Calculations on C40 niobium disilicide with r2SCAN yield a cell volume V (Z = 3) of 131.0 Å³. With r2SCAN, we obtain for Tl4WO5 (F-43m) a unit cell volume (Z = 4) of 1184 Å³ and a volume per atom of 29.61 Å³. With optB88-vdW, we obtain for trigonal CsH6InRu (P312, #149) a unit-cell volume (Z = 1) of 131.6 Å³ and a volume per atom of 14.62 Å³. With r2SCAN, we obtain for Pb2TiGeO6 (Fm-3m) a unit cell volume (40 atoms) of 469.2 Å³ and a volume per atom of 11.73 Å³. With PBEsol, we obtain for monoclinic Au2Cs3P2Rb (Pm, #6) a cell volume of 260.8 Å³ and a number of formula units Z of 1. Calculations on rhombohedral CeF4LaTe (R3m, #160) with HSE06 yield a cell volume V (hexagonal axes) of 374.4 Å³, a number of formula units Z of 3 and a volume per atom of 17.83 Å³. Calculations on trigonal Au2ScSi2Y (P3m1, #156) with PBEsol yield a volume of the conventional unit cell (Z = 1) of 110.9 Å³ and a volume per atom of 18.48 Å³. Calculations on Sc2NiAg (P4/mmm) with SevenNet-0 (machine-learned potential) yield a conventional cell volume of 72.88 Å³ and a number of formula units Z of 1. With r2SCAN, we obtain for tetragonal BaCo4HfP4 (P4/mmm, #123) a unit cell volume of 151.0 Å³ and a number of atoms in the cell of 10. Calculations on trigonal AgCdNaSe2 (P3m1, #156) with r2SCAN yield a unit cell volume of 121.0 Å³, a number of formula units Z of 1 and a volume per atom of 24.20 Å³. Calculations on FeCo9Pt2 (P3m1) with HSE03 (remark: doubtful: the cell isn't fully relaxed) yield a unit cell volume of 154.3 Å³ and a number of atoms in the cell of 12. With BLYP, we obtain for cubic mercury(II) telluride (F-43m, #216) a volume of the conventional unit cell of 319.1 Å³ and a number of atoms in the cell of 8. Calculations on trigonal Ga8S3Se4Te (P3m1, #156) with rev-vdW-DF2 yield a unit cell volume of 390.6 Å³ and a number of atoms in the cell of 16. With r2SCAN, we obtain for rhombohedral Cl6FeK3Na (R-3m, #166) a conventional cell volume (hexagonal axes) of 949.2 Å³, a number of formula units Z of 3 and a volume per atom of 28.77 Å³. With HSE03, we obtain for orthorhombic CN (Pnnm, #58) a cell volume V of 48.69 Å³ and a number of atoms in the cell of 8. Calculations on Pt3Se2 (P21/m) with r²SCAN+rVV10 yield a unit cell volume (80 atoms) of 1506 Å³. Calculations on rhombohedral CdMg3S3Se (R3m, #160) with WC yield a unit-cell volume (hexagonal axes, 24 atoms) of 582.1 Å³ and a volume per atom of 24.25 Å³. Calculations on tetragonal Mo3Nb4Ti (P4/mmm, #123) with AM05 yield a conventional cell volume (8 atoms) of 130.9 Å³. Calculations on Ti4CdAg (P4/mmm) with BEEF-vdW yield a volume of the conventional unit cell (6 atoms) of 108.9 Å³. Calculations on trigonal CaO6SeV (P-31c, #163) with r2SCAN yield a conventional cell volume (Z = 2) of 212.8 Å³. Calculations on wurtzite BeTe (P63mc) with LDA yield a volume of the unit cell (Z = 2) of 85.93 Å³ and a volume per atom of 21.48 Å³. With PBEsol, we obtain for CoAl8 (I4/mmm) a unit-cell volume of 269.1 Å³ and a number of formula units Z of 2. Calculations on rhombohedral CaGe2P2 (R-3m, #166) with r²SCAN+rVV10 yield a cell volume V (hexagonal axes, 15 atoms) of 306.4 Å³ and a volume per atom of 20.43 Å³. With HSE06, we obtain for tetragonal Br2Cl4Rb2Te (I4/mmm, #139) a cell volume of 606.9 Å³, a number of atoms in the cell of 18 and a volume per atom of 33.72 Å³.